According to r²SCAN, orthorhombic BaPt₂In₅ [Immm, no. 71] has a C11 of 106 GPa, a C12 of 55.3 GPa, a C13 of 33.2 GPa, a C22 of 129 GPa, a C23 of 55.7 GPa and a C33 of 101 GPa.
At the r²SCAN level, Fe3Ni7 [C2/m] shows a C11 of 342 GPa, a C12 of 168 GPa, a C13 of 105 GPa, a C22 of 279 GPa, a C23 of 167 GPa and a C33 of 355 GPa.
At the r²SCAN level, tetragonal La₂MgCu₄Si₃ [P4̄m2, no. 115] shows a C11 of 180 GPa, a C12 of 44.5 GPa, a C13 of 72.8 GPa, a C33 of 137 GPa, a C44 of 66.7 GPa and a C66 of 55.8 GPa.
At the r²SCAN level, orthorhombic ErIrGa [Pnma, no. 62] shows a C11 of 188 GPa, a C12 of 109 GPa, a C13 of 93.4 GPa, a C22 of 189 GPa, a C23 of 138 GPa and a C33 of 205 GPa.
According to r²SCAN, monoclinic Sc₂Mn₃Si₄ [P2₁/c, no. 14] has a C11 of 168 GPa, a C12 of 42.7 GPa, a C13 of 34.4 GPa, a C22 of 170 GPa, a C23 of 34.9 GPa and a C33 of 248 GPa.
At the r2SCAN+U level, TiTaV2O6 [P1] shows a C44 of 94.8 GPa, a C55 of 93.3 GPa, a C66 of 73.9 GPa, a C14 of 12.6 GPa, a C15 of -7.1 GPa and a C16 of -6.0 GPa.
According to r2SCAN+rVV10, Cu2GaAlTe4 [I-4] has a C11 of 82.0 GPa, a C12 of 46.1 GPa, a C13 of 46.6 GPa, a C33 of 81.5 GPa, a C44 of 37.3 GPa and a C66 of 37.2 GPa.
According to r²SCAN, orthorhombic Sr₂Pt₃ [Immm, no. 71] has a C11 of 197 GPa, a C12 of 88.0 GPa, a C13 of 39.7 GPa, a C22 of 192 GPa, a C23 of 50.7 GPa and a C33 of 127 GPa.
At the r²SCAN level, rhombohedral Au₆Zn [R3̄m, no. 166] (remark: elastically unstable) shows a C11 of 161 GPa, a C12 of 144 GPa, a C13 of 121 GPa, a C33 of 200 GPa, a C44 of -4.4 GPa and a C14 of 8.1 GPa.
At the r²SCAN level, monoclinic Zr₂Ti₃Nb₂ [C2/m, no. 12] shows a C46 of 10.1 GPa.
At the r²SCAN level, Fe3Ni20B6 [Fm-3m] shows a C11 of 361 GPa, a C12 of 183 GPa and a C44 of 104 GPa.
According to r2SCAN+rVV10, BaAg2SiSe3S [P1] has a C45 of 1.5 GPa, a C46 of 2.2 GPa and a C56 of -3.4 GPa.
According to r2SCAN+U, tavorite LiFe(SO4)F [P-1] has a C45 of 4.1 GPa, a C46 of 2.9 GPa and a C56 of 5.6 GPa.
At the r²SCAN level, orthorhombic CaIrPd [Imma, no. 74] shows a C11 of 267 GPa, a C12 of 96.6 GPa, a C13 of 127 GPa, a C22 of 197 GPa, a C23 of 93.5 GPa and a C33 of 189 GPa.
At the r²SCAN level, BaCuO2 [P63/mmc] shows a C11 of 65.7 GPa, a C12 of 36.5 GPa, a C13 of 44.6 GPa, a C33 of 112 GPa and a C44 of 7.6 GPa.
At the r²SCAN level, tetragonal LaFeC₂ [P4₁, no. 76] shows a C16 of 0.4 GPa.
According to r2SCAN+U, monoclinic PbFeO₄ [P2/c, no. 13] has a C46 of -2.1 GPa.
At the r²SCAN level, hexagonal Hf₆ZnSn₂ [P6̄2m, no. 189] shows a C11 of 222 GPa, a C12 of 78.4 GPa, a C13 of 90.0 GPa, a C33 of 154 GPa and a C44 of 85.6 GPa.
At the r2SCAN+rVV10 level, monoclinic CsDy(C₂O₄)(SO₄)·H₂O [P2₁/c, no. 14] shows a C44 of 26.5 GPa, a C55 of 17.2 GPa, a C66 of 21.9 GPa, a C15 of 8.8 GPa, a C25 of -0.1 GPa and a C35 of 6.3 GPa.
At the r²SCAN level, monoclinic La₂IrGa₃ [Cm, no. 8] shows a C11 of 92.5 GPa, a C12 of 62.1 GPa, a C13 of 47.6 GPa, a C22 of 139 GPa, a C23 of 66.1 GPa and a C33 of 119 GPa.
At the r2SCAN+rVV10 level, tetragonal Cs₃Ca₂I₂Br₅ [I4/mmm, no. 139] shows a C11 of 44.4 GPa, a C12 of 8.6 GPa, a C13 of 7.1 GPa, a C33 of 35.2 GPa, a C44 of 3.3 GPa and a C66 of 9.7 GPa.
At the r²SCAN level, CaMgS2 [P4/mmm] shows a C11 of 130 GPa, a C12 of 42.8 GPa, a C13 of 31.5 GPa, a C33 of 143 GPa, a C44 of 42.6 GPa and a C66 of 55.5 GPa.
At the r²SCAN level, tetragonal RbAuC₂ [P4/mmm, no. 123] shows a C11 of 26.3 GPa, a C12 of 15.3 GPa, a C13 of 0.5 GPa, a C33 of 390 GPa, a C44 of 1.0 GPa and a C66 of 15.6 GPa.
At the r²SCAN level, tetragonal V₈Ru [I4/mmm, no. 139] shows a C11 of 319 GPa, a C12 of 148 GPa, a C13 of 164 GPa, a C33 of 326 GPa, a C44 of 36.0 GPa and a C66 of 21.2 GPa.